{"compound": "Sc3MnGa5", "space_group": "Amm2", "method": "r²SCAN", "maximum spin moment within an atomic sphere [μB]": 3.46}
{"compound": "SrCoNbO5", "space_group": "C2/c", "method": "r2SCAN+U", "maximum spin moment within an atomic sphere [μB]": 2.84}
{"compound": "CsU2O6", "space_group": "Imma", "method": "r2SCAN+U", "maximum spin moment within an atomic sphere [μB]": 0.90, "average spin splitting in the highest 1 eV of occupied states [eV]": 0.001, "mean spin-splitting energy over the first 1 eV of the unoccupied bands [eV]": 0.012, "energy change from the most favourable altermagnetic order to the most favourable competing order [meV per magnetic atom]": 0.0}
{"compound": "MnInF5", "space_group": "C2/c", "method": "r2SCAN+U", "maximum spin moment within an atomic sphere [μB]": 4.17}
{"compound": "VPd7", "space_group": "I4/mmm", "method": "r²SCAN", "maximum spin moment within an atomic sphere [μB]": 1.44}
{"compound": "PaGeMoO6", "space_group": "P-31c", "method": "r2SCAN+U", "maximum spin moment within an atomic sphere [μB]": 1.82, "energy change from the most favourable altermagnetic order to the most favourable competing order [meV per magnetic atom]": -4.5}
{"compound": "NiFe2Te2", "space_group": "Ibam", "method": "r2SCAN+rVV10", "maximum spin moment within an atomic sphere [μB]": 3.00, "energy change from the most favourable altermagnetic order to the most favourable competing order [meV per magnetic atom]": -99}
{"compound": "Sc6Co2Sb", "space_group": "Immm", "method": "r²SCAN", "maximum spin moment within an atomic sphere [μB]": 0.55}
{"compound": "MgV4O9", "space_group": "P4/n", "method": "r2SCAN+U", "maximum spin moment within an atomic sphere [μB]": 0.71, "energy change from the most favourable altermagnetic order to the most favourable competing order [meV per magnetic atom]": -0.1}
{"compound": "AgS2O6F2", "space_group": "P-1", "method": "r2SCAN+rVV10", "maximum spin moment within an atomic sphere [μB]": 0.51}
{"compound": "ordered Cs0.5Rb1.5NpS3", "space_group": "C2/m", "method": "r2SCAN+rVV10", "maximum spin moment within an atomic sphere [μB]": 2.87}
{"compound": "Sr3Ag2Fe2O5S2", "space_group": "I4/mmm", "method": "r²SCAN", "maximum spin moment within an atomic sphere [μB]": 3.59}
{"compound": "Mg14NiMnO16", "space_group": "P4/mmm", "method": "r2SCAN+U", "maximum spin moment within an atomic sphere [μB]": 4.14}
{"compound": "Ti5In3", "space_group": "Fmmm", "method": "r²SCAN", "maximum spin moment within an atomic sphere [μB]": 0.96}
{"compound": "CsHgRuCl6", "space_group": "P312", "method": "r2SCAN+rVV10", "maximum spin moment within an atomic sphere [μB]": 0.72}
{"compound": "LiTl3Pu2S6", "space_group": "C2/m", "method": "r2SCAN+rVV10", "maximum spin moment within an atomic sphere [μB]": 4.03}